DFT results

GaV3N (Cmcm) was studied in r2SCAN meta-GGA, where its ΔEf equals -0.77 eV/atom.

Within r2SCAN meta-GGA, AlCd2AgTe4 (I-4) is found to have a ΔEf of -0.50 eV/atom.

Within TM, Ni5Ti (P63/mmc) (remark: doubtful: it includes the strain energy of another functional's geometry) is found to have a ΔEf of -0.16 eV/atom.

Within PET-OMat-S (machine-learned potential), WTi4C4 (I4/m) is found to have a ΔEf of -0.75 eV/atom.